DFT results

Compound; Space group; Method; Remark; Result
ZrPt2Si2; I4/mmm; PET-OMAD-S (machine-learned potential); -; min. optical phonon freq. at Γ (imag. as negative) 67.91 1/cm
SiAsCl; No. 58; r2SCAN+D4; -; "density 3.14 g/cc; formation energy ΔEcp relative to the most competing phases 42 meV/atom"
Au2PdSn; No. 187; PBEsol; -; "DOS within ~0.2 eV of EF 0.473 states/eV per atom; direction-averaged Drude plasma frequency 6.367 eV; Drude plasma frequency for light polarized in the basal plane 6.491 eV; ħω_p,c 6.110 eV; ρ0λ averaged over transport directions 10.42 10⁻¹⁶ Ω m²; resistivity–mean free path product in the basal plane 10.44 10⁻¹⁶ Ω m²"
NaEuYF6; No. 143; HSE06; -; HSE06 band gap 3.21 eV
SeBr2Cl2; No. 121; r2SCAN+rVV10; -; V/N 30 Å3/atom
Pd2GaAl2; No. 164; PBE; -; "density 6.81 g/cc; formation energy ΔEcp relative to the most competing phases 48 meV/atom; cohesive energy 4.06 eV/atom; density of states at the Fermi energy 0.25 per eV per atom"
CaAgVO4; Cmcm; r2SCAN; -; "hole effective mass in the heaviest direction 4.33 m_0; splitting between the top two valence bands at the VBM 0.31 eV; minimum interband spacing to the next-higher band over near-edge electron states 0.10 eV; minimum splitting between the top two valence bands near the VBM 0.00 eV; magnitude of the exchange splitting of the conduction band edge 0.00 eV; energy separation between the VBM and the opposite-spin valence band edge 0.00 eV"
CsLiZrSe3; No. 63; r2SCAN; without LO-TO splitting; highest optical phonon frequency at Γ 441 1/cm